Calculated properties

At the DFT (r2SCAN) level, Ba2B5O9(OH) (space group P21/c) shows a CBM effective mass of 0.75 m_0.

At the DFT (r2SCAN) level, CaYAgTe3 (space group Cmcm, No. 63) shows a CBM effective mass of 0.72 m_0.

According to DFT (PBEsol), K2H2I3Br (space group P3m1) has a CBM effective mass of 0.45 m_0.

According to TASK, LiLaS2 (space group R3m, No. 160) has a CBM effective mass of 1.14 m_0.